Computed values

formula	symmetry	theory	result
ZnGaNO	Pmc2$_{1}$	SevenNet-0 (machine-learned potential)	volume of the unit cell 97.06 Å³; number of atoms in the cell 8; volume per atom 12.13 Å³
Rb$_{2}$AgCuCl$_{6}$	I4/mmm	r2SCAN+rVV10	volume of the unit cell (20 atoms) 487.0 Å³